HSE06 hybrid DFT run on Hf2Zr3C2N3 in R3m, F substituting for C (next to 3 Hf and 3 Zr), 1 in 8 finished: density of states within about 0.4 eV of the Fermi level = 0.238 states/eV per atom
GGA-PBEsol run on AgCuAl3 in I4mm, neutral Cu-on-Ag antisite, 45-atom cell (remark: doubtful) finished: density of states within about 0.4 eV of the Fermi level = 0.324 states/eV per atom
HSE03 run on MoN (molybdenum mononitride) in P3m1 finished: density of states within about 0.4 eV of the Fermi level = 0.477 states/eV per atom
GGA-PBEsol run on MnAl2Ga in P63/mmc, spins up-up-down-down finished: density of states within about 0.4 eV of the Fermi level = 0.779 states/eV per atom, largest spin moment on one atom = 1.186 μB, energy relative to the parallel start = 9.632 meV per Mn atom
WC run on rocksalt indium monoarsenide finished: density of states within about 0.4 eV of the Fermi level = 0.518 states/eV per atom
GGA-PBEsol run on V6WPd in Fmmm finished: density of states within about 0.4 eV of the Fermi level = 0.917 states/eV per atom
HSE06 hybrid DFT run on B1 indium(II) selenide, W on the In site, 1 in 16 finished: density of states within about 0.4 eV of the Fermi level = 0.330 states/eV per atom
HSE03 run on BaLa5Sb6 in C2/m, K on the La site (site 3 of 3), 1 in 15 finished: density of states within about 0.4 eV of the Fermi level = 0.534 states/eV per atom
SG4 run on U4B3C5 in Pmm2, +3.6% uniaxial strain along [100] finished: density of states within about 0.4 eV of the Fermi level = 1.237 states/eV per atom
GGA-PBEsol run on Nb2Mn3Ge in R-3m finished: density of states within about 0.4 eV of the Fermi level = 1.055 states/eV per atom, spin polarisation near the Fermi level = 43.43 %, shear modulus (Hill average) = 100.7 GPa, Young's modulus (Hill average) = 263.7 GPa, elastic constant C11 = 361.6 GPa, elastic constant C12 = 181.4 GPa
r2SCAN meta-GGA run on Ti6PdSn in P-3 finished: density of states within about 0.4 eV of the Fermi level = 1.083 states/eV per atom, energy relative to the Pm-3 order = -22.23 meV/atom
HSE06 hybrid DFT run on ordered YCu2Ga0.5Al1.5 in P-4m2 finished: density of states within about 0.4 eV of the Fermi level = 0.402 states/eV per atom
r2SCAN+rVV10 run on Hf4TiSe8Te2 in P3m1 finished: density of states within about 0.4 eV of the Fermi level = 0.223 states/eV per atom
LAK run on ScTlCu2O4 in P-3m1, 1 + 1 superlattice finished: density of states within about 0.4 eV of the Fermi level = 0.324 states/eV per atom
HSE06 hybrid DFT run on LaRh6Sn4 in P-6m2, Pt on the Rh site (12-fold site), 1 in 18 finished: density of states within about 0.4 eV of the Fermi level = 0.324 states/eV per atom
r2SCAN-L run on PdNi3GeSi3 in R3 (remark: doubtful: the average over energy may be far from the value at the Fermi level itself, and can even change the other way) finished: density of states within about 0.4 eV of the Fermi level = 0.399 states/eV per atom
rev-vdW-DF2 run on MnIr3O8 in R-3m, -1% uniaxial strain along [11-20] finished: density of states within about 0.4 eV of the Fermi level = 0.696 states/eV per atom, spin polarisation near the Fermi level = 1.68 %, largest spin moment on one atom = 2.826 μB, energy relative to the unstrained cell = 0.843 meV/atom, uniaxial stress, positive in tension = -2.204 GPa
MN15-L run on In2BPAs2 in Imm2 finished: density of states within about 0.4 eV of the Fermi level = 0.045 states/eV per atom
BEEF-vdW run on MoGeO2 in R-3m finished: density of states within about 0.4 eV of the Fermi level = 0.348 states/eV per atom
DFT-LDA run on ordered Hf0.5Zr2.5Rh2Cu in I4mm, +3% biaxial strain in the (110) plane finished: density of states within about 0.4 eV of the Fermi level = 0.912 states/eV per atom
rVV10 run on V3Cr2Al2 in R-3m, neutral Al-on-Cr antisite, 28-atom cell finished: density of states within about 0.4 eV of the Fermi level = 0.942 states/eV per atom, spin polarisation near the Fermi level = 2.26 %, net spin moment of the cell = 3.021 μB, largest spin moment on one atom = 0.811 μB
r2SCAN-L run on delafossite PdCoO2 in R-3m, Bi substituting for Co, 14.3% Bi finished: density of states within about 0.4 eV of the Fermi level = 0.393 states/eV per atom
optB88-vdW run on ordered MoReS2.5Te1.5 in P3m1 finished: density of states within about 0.4 eV of the Fermi level = 0.447 states/eV per atom
GGA-PBEsol run on TiMgGa in P63/mmc finished: density of states within about 0.4 eV of the Fermi level = 0.676 states/eV per atom, shear modulus (Hill average) = 61.27 GPa, Young's modulus (Hill average) = 150.1 GPa, elastic constant C11 = 162.5 GPa, elastic constant C12 = 75.23 GPa, elastic constant C13 = 37.50 GPa